Calculated properties

amorphous Si0.94Al0.06O1.743N0.152 by a learned potential => mass per unit volume 2.287 g cm⁻³, number density (ρN) 68.684 atoms/nm³, mean coordination number (CN) of cations 3.992
HeY8N8 (F-43m), no spin by DFT (r2SCAN) => theoretical density 5.74 g cm⁻³, cohesive energy 5.90 eV per atom
LaSc7In8F48 (R3, #146) by r²SCAN0 => theoretical density 3.69 g cm⁻³, energy above the lowest-energy combination of other phases 19 meV per atom
amorphous (ZrO2)0.39(TiO2)0.35(SiO2)0.26 by r²SCAN+rVV10 (remark: a learned potential made the glass) => density (d) 4.060 g cm⁻³, Young's modulus 108.902 GPa, cation coordination number (mean) 5.410, bond length averaged over all bonds 1.962 angstrom, ΔEf -3.330 eV per atom
TiNiP (Pnma, #62) by DFT (r2SCAN) => theoretical density 6.19 g cm⁻³, energy above the lowest-energy combination of other phases -111 meV per atom, cohesive energy 5.37 eV per atom, density of states at the Fermi energy 0.62 per eV per atom
Pd2CuGa6 (P-3m1, #164) by DFT (r2SCAN) => theoretical density 7.63 g cm⁻³, energy above the lowest-energy combination of other phases 10 meV per atom, cohesive energy 3.57 eV per atom, density of states at the Fermi energy 0.30 per eV per atom
AgGa2As (P4/mmm, #123) by r²SCAN+rVV10 => theoretical density 7.36 g cm⁻³, energy above the lowest-energy combination of other phases 321 meV per atom, cohesive energy 2.98 eV per atom, density of states at the Fermi energy 0.37 per eV per atom
K4(CN)2S (Pbam, #55) by DFT (r2SCAN) => theoretical density 1.63 g cm⁻³, energy above the lowest-energy combination of other phases 117 meV per atom, cohesive energy 4.10 eV per atom
amorphous Ag20Sb23Se7S50 by r²SCAN+rVV10 (remark: a learned potential made the glass) => density (d) 4.896 g cm⁻³, Young's modulus 27.958 GPa, bond length averaged over all bonds 2.564 angstrom, ΔEf -0.121 eV per atom
Sr2PrY2As4Br (R-3m, #166) by r²SCAN+rVV10 => theoretical density 5.19 g cm⁻³, energy above the lowest-energy combination of other phases 28 meV per atom
SrZr2O5 (Cmme) by DFT (r2SCAN) => theoretical density 5.22 g cm⁻³, energy above the lowest-energy combination of other phases 227 meV per atom, cohesive energy 6.85 eV per atom
SrMoS3 (Pm-3m, #221) by DFT (r2SCAN) => theoretical density 4.327 g cm⁻³, average nearest-neighbor distance 2.573 angstrom, lattice parameter a 4.753 angstrom, average distance from the S site to its 2 nearest neighbors 2.376 angstrom
Cs3(O2)2 (P-1, #2) by r²SCAN+rVV10 => theoretical density 4.60 g cm⁻³, energy above the lowest-energy combination of other phases 25 meV per atom, cohesive energy 3.08 eV per atom, density of states at the Fermi energy 0.35 per eV per atom
Sm2InGe2 (P4/mbm) by DFT (r2SCAN) => theoretical density 7.81 g cm⁻³, energy above the lowest-energy combination of other phases -17 meV per atom, density of states at the Fermi energy 0.42 per eV per atom
amorphous (SiO2)0.58(CaO)0.33(ZrO2)0.09 by r²SCAN+rVV10 (remark: a learned potential made the glass) => mass per unit volume 2.97 g cm⁻³
VMnFeGa (F-43m, #216) by DFT (r2SCAN) => theoretical density 7.22 g cm⁻³, energy above the lowest-energy combination of other phases 48 meV per atom, cohesive energy 4.05 eV per atom, density of states at the Fermi energy 0.77 per eV per atom